Simulation summary

Ba₂₄Sn₇RuO₄₀ (C2) / r2SCAN / unit cell volume (144 atoms) 2750 Å³ / volume per atom 19.10 Å³
B2 MgLi (Pm-3m) / optB88-vdW / unit cell volume (2 atoms) 40.38 Å³
HfTa₃P₄ (Pm-3m) / HSE06 / cell volume 130.2 Å³ / number of formula units Z 1
Nd2O3 (P-3m1) / PBEsol / unit cell volume 72.73 Å³ / number of formula units Z 1